Simulation summary

[r²SCAN+rVV10] Pd: volume of the conventional unit cell = 59.19 Å³, number of atoms in the cell = 4
[r²SCAN+rVV10] Pd3Te8 in R-3: unit cell volume (hexagonal axes) = 830.3 Å³, number of atoms in the cell = 33
[r²SCAN+rVV10] calcite-type GaBO3: unit cell volume (hexagonal axes, 30 atoms) = 255.3 Å³
[TM] Ba3SrO4 in Pm-3m: unit cell volume = 162.1 Å³, number of atoms in the cell = 8, volume per atom = 20.27 Å³
[DFT-PBEsol] Hf3Ga5 in Pmmm: cell volume V (8 atoms) = 137.3 Å³, volume per atom = 17.16 Å³
[SevenNet-l3i5 (machine-learned potential)] TiSe in Pnma: volume of the conventional unit cell = 141.6 Å³, number of formula units Z = 4
[DFT (r2SCAN)] Au8Pt4Y in I4/mmm: volume of the unit cell (26 atoms) = 478.7 Å³, volume per atom = 18.41 Å³
[SevenNet-0 (machine-learned potential)] K2La2Si3CO12 in Pm: unit-cell volume = 321.3 Å³, number of formula units Z = 1
[DFT (r2SCAN)] Na2CS3 in C2/c: unit-cell volume (24 atoms) = 515.0 Å³, volume per atom = 21.46 Å³
[DFT (r2SCAN)] Ca2Rh5B4 in Fmmm: volume of the unit cell (44 atoms) = 598.8 Å³
[r²SCAN+U] Ag2NiFeO4 in C2/m: cell volume (Z = 2) = 191.7 Å³
[HISS] PbLu in Cmcm: volume of the conventional unit cell (8 atoms) = 220.3 Å³, volume per atom = 27.54 Å³
[DFT-PBEsol] Cs4AsF in R-3m: unit cell volume (hexagonal axes) = 702.0 Å³, number of atoms in the cell = 18, volume per atom = 39.00 Å³
[hybrid DFT (HSE06)] ZrNa2TeO6 in R-3: unit-cell volume (hexagonal axes, 30 atoms) = 358.3 Å³
[DFT (r2SCAN)] MnTi4S8 in C2/m: volume of the conventional unit cell (52 atoms) = 988.5 Å³, volume per atom = 19.01 Å³
[PET-OMat-S (machine-learned potential)] SnNi4V4Si3 in P-43m: conventional cell volume = 173.4 Å³, number of formula units Z = 1, volume per atom = 14.45 Å³
[DFT-PBEsol] MoTiB4 in Immm: volume of the conventional unit cell = 101.4 Å³, number of atoms in the cell = 12
[hybrid DFT (HSE06)] Pt3Ir in P4/mmm: cell volume (Z = 1) = 59.46 Å³
[r²SCAN+U+rVV10] Fe2Cs6Cl5F7 in P4/mmm: cell volume V (Z = 1) = 484.4 Å³
[DFT-PBEsol] AlZnNi4Hf2 in P-3m1: unit-cell volume (8 atoms) = 111.5 Å³
[r²SCAN+rVV10] PdB2O4 in C2/c: cell volume (28 atoms) = 243.0 Å³
[DFT-PBEsol] Co4Ir2MoTa in Cmmm: volume of the unit cell = 199.0 Å³, number of atoms in the cell = 16
[PET-MAD-S 1.6 (machine-learned potential)] Ga6RhSr2 in P-3m1: unit-cell volume = 183.7 Å³, number of formula units Z = 1
[r²SCAN+SOC] RhCu2Ru3Mo2 in Amm2: conventional cell volume = 217.1 Å³, number of atoms in the cell = 16, volume per atom = 13.57 Å³
[OFR2] PdTe in R3m: volume of the unit cell (hexagonal axes) = 399.4 Å³, number of formula units Z = 9
[PET-OMat-S (machine-learned potential)] Pd4PtNb in Cmmm: unit-cell volume = 188.0 Å³, number of atoms in the cell = 12
[DFT (r2SCAN)] RuBa2H6 in Fm-3m: unit cell volume (Z = 4) = 518.0 Å³
[DFT (r2SCAN)] InCdAgSe3 in Cm: volume of the unit cell = 340.6 Å³, number of atoms in the cell = 12, volume per atom = 28.38 Å³
[AM05] Li6Zn5Sn in Immm (remark: doubtful: it relaxed to a cell whose proportions differ from the given one's by over 8%): unit cell volume = 344.6 Å³, number of atoms in the cell = 24
[r²SCAN+rVV10] C4H12N2NiO6S2 in P21/c: cell volume = 466.0 Å³, number of atoms in the cell = 54
[DFT (r2SCAN)] Ga3Co5 in Cmmm: conventional cell volume (Z = 2) = 185.1 Å³
[DFT (r2SCAN)] Ti3HfSi3Ge in Pm: unit cell volume = 124.9 Å³, number of formula units Z = 1